{"compound": "orthorhombic KVCl2F2", "space_group": "Cmmm", "method": "r²SCAN+U", "ΔE_hull [meV atom⁻¹]": 13, "mass per unit volume [g/cm3]": 2.70}
{"compound": "LiAg4Cl5", "space_group": "P3m1", "method": "r²SCAN+rVV10", "ΔE_hull [meV atom⁻¹]": 80, "cohesive energy of the solid [eV atom⁻¹]": 2.97, "mass per unit volume [g/cm3]": 4.20}
{"compound": "RaSc2F8", "space_group": "C2/m", "method": "DFT-r2SCAN", "ΔE_hull [meV atom⁻¹]": 11, "cohesive energy of the solid [eV atom⁻¹]": 5.72, "mass per unit volume [g/cm3]": 5.56, "ΔEf with SOC [eV atom⁻¹]": -4.217}
{"compound": "rhombohedral Cs4CeSm3S8", "space_group": "R-3m", "method": "r²SCAN+rVV10", "ΔE_hull [meV atom⁻¹]": 4, "mass per unit volume [g/cm3]": 4.72, "M_tot (excl. Sm 4f) [μB per formula unit]": 1}
{"compound": "monoclinic CuTcBr6", "space_group": "C2/m", "method": "r²SCAN+U+rVV10", "ΔE_hull [meV atom⁻¹]": 35, "mass per unit volume [g/cm3]": 4.95}
{"compound": "rhombohedral YSc2AlS6", "space_group": "R3", "method": "DFT-r2SCAN", "ΔE_hull [meV atom⁻¹]": 88, "cohesive energy of the solid [eV atom⁻¹]": 5.28, "mass per unit volume [g/cm3]": 3.12}
{"compound": "orthorhombic La2CuScS5", "space_group": "Cmc21", "method": "DFT-r2SCAN", "ΔE_hull [meV atom⁻¹]": 16, "cohesive energy of the solid [eV atom⁻¹]": 5.47, "mass per unit volume [g/cm3]": 4.76}
{"compound": "rhombohedral K2SrGeCl6", "space_group": "R3", "method": "r²SCAN+rVV10", "ΔE_hull [meV atom⁻¹]": 76, "cohesive energy of the solid [eV atom⁻¹]": 3.61, "mass per unit volume [g/cm3]": 2.50}
{"compound": "orthorhombic SiTe2", "space_group": "Ibam", "method": "r²SCAN+rVV10", "ΔE_hull [meV atom⁻¹]": 32, "cohesive energy of the solid [eV atom⁻¹]": 3.33, "mass per unit volume [g/cm3]": 4.54, "ΔEf with SOC [eV atom⁻¹]": -0.043, "measured": "SiTe2 (phase not stated): density = 4.39 g/cm³"}
{"compound": "tetragonal AgBS2O8", "space_group": "P4/ncc", "method": "DFT-r2SCAN", "ΔE_hull [meV atom⁻¹]": 0.0, "cohesive energy of the solid [eV atom⁻¹]": 4.59, "mass per unit volume [g/cm3]": 3.75}
{"compound": "trigonal EuZnAsH", "space_group": "P3m1", "method": "DFT-r2SCAN", "ΔE_hull [meV atom⁻¹]": 0.0, "cohesive energy of the solid [eV atom⁻¹]": 3.07, "mass per unit volume [g/cm3]": 6.94}
{"compound": "rhombohedral Cs2K2ZnBi2", "space_group": "R-3m", "method": "r²SCAN+rVV10", "ΔE_hull [meV atom⁻¹]": 20, "cohesive energy of the solid [eV atom⁻¹]": 1.93, "mass per unit volume [g/cm3]": 4.09, "ΔEf with SOC [eV atom⁻¹]": -0.470}
{"compound": "C11H16N4O", "space_group": "P-1", "method": "r²SCAN+rVV10", "ΔE_hull [meV atom⁻¹]": 183, "cohesive energy of the solid [eV atom⁻¹]": 4.63, "mass per unit volume [g/cm3]": 1.42}
{"compound": "proustite (Ag3AsS3)", "method": "DFT-r2SCAN", "ΔE_hull [meV atom⁻¹]": 0.0, "cohesive energy of the solid [eV atom⁻¹]": 3.07, "mass per unit volume [g/cm3]": 5.41, "measured": "density = 5.6 g/cm³ (proustite, specific gravity, rounded)"}
{"compound": "chalcopyrite AgGaSe2", "space_group": "I-42d", "method": "r²SCAN+rVV10", "ΔE_hull [meV atom⁻¹]": 0.0, "cohesive energy of the solid [eV atom⁻¹]": 3.42, "mass per unit volume [g/cm3]": 5.69, "measured": "cohesive energy = 3.651 eV per atom (mass spectrometry), density = 5.84 g/cm³ (chalcopyrite, X-ray)"}
{"compound": "orthorhombic Ti3O3N2", "space_group": "Cmc21", "method": "DFT-r2SCAN", "ΔE_hull [meV atom⁻¹]": 60, "cohesive energy of the solid [eV atom⁻¹]": 6.58, "mass per unit volume [g/cm3]": 3.97}
{"compound": "Na2Ca2NpO6", "space_group": "C2/m", "method": "DFT-r2SCAN", "ΔE_hull [meV atom⁻¹]": 57, "cohesive energy of the solid [eV atom⁻¹]": 5.38, "mass per unit volume [g/cm3]": 4.65, "ΔEf with SOC [eV atom⁻¹]": -2.885}
{"compound": "monoclinic C4H7KO6", "space_group": "Cc", "method": "r²SCAN+rVV10", "ΔE_hull [meV atom⁻¹]": 103, "cohesive energy of the solid [eV atom⁻¹]": 4.61, "mass per unit volume [g/cm3]": 1.83}
{"compound": "monoclinic NaHg2AcF8", "space_group": "P2/m", "method": "DFT-r2SCAN", "ΔE_hull [meV atom⁻¹]": 66, "cohesive energy of the solid [eV atom⁻¹]": 3.81, "mass per unit volume [g/cm3]": 7.15, "ΔEf with SOC [eV atom⁻¹]": -2.747}
{"compound": "cubic Sr2YAsO6", "space_group": "Fm-3m", "method": "DFT-r2SCAN", "ΔE_hull [meV atom⁻¹]": 67, "cohesive energy of the solid [eV atom⁻¹]": 5.60, "mass per unit volume [g/cm3]": 5.56}
{"compound": "triclinic C27H28AsI2PPd", "space_group": "P1", "method": "r²SCAN+rVV10", "ΔE_hull [meV atom⁻¹]": 153, "cohesive energy of the solid [eV atom⁻¹]": 4.82, "mass per unit volume [g/cm3]": 2.05, "ΔEf with SOC [eV atom⁻¹]": -0.026}
{"compound": "orthorhombic BaMgSi", "space_group": "Pnma", "method": "DFT-r2SCAN", "ΔE_hull [meV atom⁻¹]": 53, "cohesive energy of the solid [eV atom⁻¹]": 3.23, "mass per unit volume [g/cm3]": 3.76, "measured": "BaMgSi (anti-PbFCl type, P4/nmm): density = 3.81 g/cm³ (directly measured density)"}
{"compound": "monoclinic PbCdOCl2", "space_group": "P21/c", "method": "DFT-r2SCAN", "ΔE_hull [meV atom⁻¹]": 1, "cohesive energy of the solid [eV atom⁻¹]": 3.25, "mass per unit volume [g/cm3]": 5.88, "ΔEf with SOC [eV atom⁻¹]": -1.332}
{"compound": "monoclinic BaCa2MgCl8", "space_group": "P2/m", "method": "r²SCAN+rVV10", "ΔE_hull [meV atom⁻¹]": 72, "cohesive energy of the solid [eV atom⁻¹]": 4.23, "mass per unit volume [g/cm3]": 2.61}